Computed values

| crystal | symmetry | theory | vibrational contribution to the entropy at 50 K [J/(mol K)] | vibrational contribution to the entropy at 100 K [J/(mol K)] | vibrational contribution to the entropy at 200 K [J/(mol K)] | vibrational contribution to the entropy at 298 K [J/(mol K)] | vibrational contribution to the entropy at 600 K [J/(mol K)] | vibrational contribution to the entropy at 1000 K [J/(mol K)] | experiment |
|---|---|---|---|---|---|---|---|---|---|
| ZrBa6O8 | No. 225 | r2SCAN | 61 | 165 | 342 | 470 | 716 | 903 | - |
| 2H-NbSe2 | - | r2SCAN+rVV10 | 8.4 | 30.0 | 69.0 | 96.0 | 146.4 | 184.2 | standard entropy = 103.5 J/(mol K) (298.15 K) |
| Ca2MnGaO5 | Pnma | r2SCAN+U | 9.0 | 39.6 | 116.1 | 181.8 | 319.5 | 430.2 | - |
| SnAlInF6 | No. 8 | r2SCAN+rVV10 | 40.5 | 95.4 | 189.0 | 260.1 | 403.2 | 514.8 | - |
| Sm2O2CN2 | No. 164 | r2SCAN | 9.8 | 37.1 | 94.5 | 141.4 | 241.5 | 322.7 | - |
| cotunnite-type CaH2 | No. 62 | r2SCAN | 1.8 | 8.7 | 22.5 | 35.4 | 69.6 | 102.3 | standard entropy = 41.8 J/(mol K) (298 K) |
| UH4C8O6 | No. 2 | r2SCAN+rVV10 | 32 | 84 | 177 | 253 | 448 | 636 | - |
| Ba2NiZrS5 | Cmc21 | r2SCAN+rVV10 | 36.9 | 105.3 | 219.6 | 299.7 | 450.9 | 564.3 | - |
| InCuPr | No. 189 | r2SCAN | 19.2 | 54.3 | 100.8 | 129.6 | 181.2 | 219.3 | - |
| CdZn2S3 | Cc | r2SCAN | 24.0 | 66.0 | 137.4 | 189.6 | 289.2 | 364.8 | - |
| TiLiKF6 | No. 149 | r2SCAN | 25.2 | 73.8 | 162.0 | 231.3 | 372.6 | 483.3 | - |
| Zn2Mo3N | No. 213 | r2SCAN | 10.8 | 48.0 | 116.4 | 166.2 | 264.0 | 338.4 | - |